Simulation summary

When ThK2C6Sb2 (#164) is calculated with DFT-r2SCAN, the unit cell volume is 228.9 Å³, the number of formula units Z is 1 and the volume per atom is 20.81 Å³.
When Ga5P3AsSb (R3m) is calculated with DFT (LDA), the volume of the unit cell (hexagonal axes) is 652.0 Å³ and the number of formula units Z is 3.
We ran DFT (LDA) on PtAg2H2 (C2/m) and found that its unit cell volume is 110.5 Å³ and its number of atoms in the cell is 10.
When Fe2CdO4 (#141) is calculated with DFT-PBEsol, the unit cell volume (28 atoms) is 324.3 Å³.
When ZrRu2Nb2N5 (Imm2) is calculated with DFT-PBE, the unit-cell volume is 212.5 Å³ and the number of atoms in the cell is 20.
When PtTiF7 (P1) is calculated with r²SCAN+rVV10, the unit cell volume (36 atoms) is 479.9 Å³.
We ran CHGNet 0.3.0 (machine-learned potential) on In2Al2P3As (P3m1) and found that its unit cell volume is 191.2 Å³ and its number of formula units Z is 1.
When V2ZrO (#65) is calculated with DFT-r2SCAN (remark: doubtful), the unit cell volume (Z = 2) is 107.5 Å³.
We ran DFT-r2SCAN on PbThBr6 (#163) and found that its unit-cell volume (Z = 2) is 598.9 Å³ and its volume per atom is 37.43 Å³.
We ran DFT-HSE06 on InLaSrTe3 (#44) and found that its conventional cell volume is 445.2 Å³ and its number of atoms in the cell is 12.
When tetragonal LaC2 (#139) is calculated with DFT-HSE06, the unit cell volume is 101.7 Å³, the number of atoms in the cell is 6 and the volume per atom is 16.95 Å³.
We ran DFT-r2SCAN on MoCu3 (Pmmn) and found that its unit cell volume (8 atoms) is 100.9 Å³.